DFT results

r²SCAN predicts that Cu₅Mg₂Zn₅ [Pmmm] has a density of states at the Fermi level of 0.34 per eV per atom.

r²SCAN predicts that Rh₃Sr₂ [Cmce] has a density of states at the Fermi level of 0.66 per eV per atom.

r²SCAN gives Ge₆Mn₆Zr [P6/mmm] a density of states at the Fermi level of 0.27 per eV per atom.

r²SCAN gives CoInZr [Pmma] a density of states at the Fermi level of 0.53 per eV per atom.

r²SCAN predicts that Ga₂PtSr [Cmcm] has a density of states at the Fermi level of 0.47 per eV per atom.

r²SCAN gives CoPtSi₄ [P4/mmm] a density of states at the Fermi level of 0.20 per eV per atom.

r²SCAN gives CoIrLa₆Pt₂ [R3] a density of states at the Fermi level of 0.69 per eV per atom.

r²SCAN gives Zr3RuS6 [R-3] a density of states at the Fermi level of 0.44 per eV per atom.

r²SCAN predicts that Ca3AuIn3Si2 [P-62m] has a density of states at the Fermi level of 0.15 per eV per atom.

r²SCAN predicts that As₂CuSr [P4/nmm] has a density of states at the Fermi level of 0.54 per eV per atom.

r²SCAN predicts that Ni₃Sc₈ [C2/m] has a density of states at the Fermi level of 0.74 per eV per atom.

r²SCAN gives PtGe (platinum monogermanide) [P6₃/mmc] a density of states at the Fermi level of 0.41 per eV per atom.

r²SCAN gives Ni₂Pt₂V [C2/c] a density of states at the Fermi level of 1.00 per eV per atom.

r²SCAN+rVV10 gives K2Cu2CrTe4 [C2/m] a density of states at the Fermi level of 0.27 per eV per atom.

r²SCAN predicts that MoNb₈W₂ [C2/m] has a density of states at the Fermi level of 0.93 per eV per atom.

r²SCAN gives In₃RuY [Pm-3m] a density of states at the Fermi level of 0.30 per eV per atom.

r²SCAN gives Co₆SiV [P4/mmm] a density of states at the Fermi level of 0.96 per eV per atom.

r²SCAN predicts that Cr₂Ru₅V [Fmm2] has a density of states at the Fermi level of 0.92 per eV per atom.

r²SCAN predicts that Ag₂Y₁₃ [P-1] has a density of states at the Fermi level of 1.10 per eV per atom.

r²SCAN gives ScSnTa [P4/nmm] a density of states at the Fermi level of 0.63 per eV per atom.

r²SCAN predicts that kappa-phase Hf₉SV₄ has a density of states at the Fermi level of 0.99 per eV per atom.

r²SCAN gives LaPd₈Pt₄ [I4/mmm] a density of states at the Fermi level of 1.04 per eV per atom.

r²SCAN gives Sc3GeSe2 [Immm] a density of states at the Fermi level of 0.31 per eV per atom.

r²SCAN gives Al₂GaNi₅ [I4/mmm] a density of states at the Fermi level of 0.60 per eV per atom.